DFT results

1. Ta-Ni-Ru-Sn compound Ta2NiRuSn2 (I-42d), p-type transport: r2SCAN + spin-orbit coupling (remark: The undoped crystal's own electrons and holes change the coefficient by 10 μV/K or more up to 10¹⁹ per cm³ at 600 K and up to 10²⁰ at 900 K, and the second set's often at heavier doping and lower temperature too. Those values, of which some even have their sign reversed, hang on the gap, and on giving electrons and holes the same relaxation time. HSE06 gives these bands a gap of 0.64 eV) 600 K Seebeck coefficient when doped to 1e+18 carriers per cubic centimeter 157 uV/K, 600 K Seebeck coefficient when doped to 1e+19 carriers per cubic centimeter 350 uV/K, 600 K Seebeck coefficient when doped to 1e+20 carriers per cubic centimeter 202 uV/K, 600 K Seebeck coefficient when doped to 1e+21 carriers per cubic centimeter 137 uV/K
2. Sc2IrO6 (P42/mnm), (100) surface, ending in O over 2 O, from the bulk band edges: HSE06 surface ionization potential (IP) 8.19 eV
3. Nb-W-Ir compound NbWIr6 (P-6m2): PET-OMat-S (machine-learned potential) second-order elastic constant C44 153.8 GPa, Hill-averaged Poisson ratio 0.256, longitudinal acoustic velocity (polycrystalline average) 5.289 km/s, transverse elastic wave velocity in the polycrystal 3.030 km/s, Debye temperature Θ_D from the average sound velocity 407.0 K
4. Cu2SrBaSe2F2 (P4mm), Li incorporated on the Sr sublattice (Li(Sr)): r2SCAN with HSE06 band edges acceptor ionization energy (0/-1) 0.10 eV, (0/-1) CTL below the CBM 2.43 eV
5. Ti8NbGa2SbH3 (P4/mmm), (201) surface: PBEsol γ_surf 1.96 J/m²
6. Cd2HgBe2Se5 (R3m): TM volume 23.5 A^3/atom
7. cubic GaSb(100)/chalcopyrite CuInTe2(001) heterointerface, fit 2: r2SCAN+rVV10 with HSE06 band edges (remark: not checked against measurements) valence-band edge of GaSb above that of CuInTe2 0.10 eV, conduction-band edge of GaSb above that of CuInTe2 -0.11 eV
8. Rb2CuRhF6 (rubidium copper rhodium fluoride) (Fm-3m): r2SCAN calculated band gap 0.76 eV
9. K2ZrI6 (R-3): r2SCAN+rVV10 ΔE_hull 19 meV per atom, cohesive energy of the solid 3.20 eV atom⁻¹, volumetric mass density 4.18 g/cm3, formation energy with SOC -1.341 eV atom⁻¹
10. Sr2CaO3 (strontium calcium oxide) (P-3m1), p-type transport: r2SCAN + spin-orbit coupling 600 K Seebeck coefficient when doped to 1e+18 carriers per cubic centimeter 801 uV/K, 600 K Seebeck coefficient when doped to 1e+19 carriers per cubic centimeter 603 uV/K, 600 K Seebeck coefficient when doped to 1e+20 carriers per cubic centimeter 407 uV/K, 600 K Seebeck coefficient when doped to 1e+21 carriers per cubic centimeter 225 uV/K
11. LaAl0.25Lu0.75O3/LaAl0.5Y0.5O3 on LaAl0.5Y0.5O3(001): a dielectric-dependent hybrid + spin-orbit coupling (remark: this method failed a lab check: barrier for electrons) conduction-band edge of LaAl0.5Y0.5O3 above that of LaAl0.25Lu0.75O3 -0.170 eV
12. SnBa2GeTe5 (Cmc21): r2SCAN+rVV10 Bader volume averaged over Ba sites 28.3 Å³, Bader volume averaged over Sn sites 25.0 Å³, Bader volume averaged over Ge sites 21.0 Å³, Bader volume averaged over Te sites 43.6 Å³
13. K2AgRhCl6 (potassium silver rhodium chloride) (P-3m1): r2SCAN+rVV10 with independent particles and HSE06's gap, at 589 nm refractive-index anisotropy Δn at 589 nm (when below the direct energy gap) 0.032, refractive index n at 589 nm (below the direct band gap) 1.90
14. Pd-Ag compound PdAg (P-6m2): r2SCAN ω_p 6.43 eV, Fermi-surface rms average of v_F 6.99 ×10⁵ m/s, product of electrical resistivity ρ and carrier mean free path λ 9.32 ×10⁻¹⁶ Ω m², plasma frequency along the direction where it is lowest 6.05 eV, ω_p,max 6.61 eV, resistivity–mean free path product along the best axis 8.09 ×10⁻¹⁶ Ω m²
15. Zr3O3N2 (Cmcm), C incorporated on the O sublattice (C(O)), crystallographic site 4c, frac. coords. [0, 0.75, 0.25]: HSE06 (remark: further charges may be stable) (+4/+2) CTL above the VBM 1.86 eV, (+4/+2) CTL below the CBM 2.22 eV, (+2/-2) CTL above the VBM 1.96 eV, (+2/-2) CTL below the CBM 2.12 eV
16. FeKO6Cl (P312), under 5 GPa pressure: SCAN+rVV10 net magnetic moment μ 0.22 μ_B/atom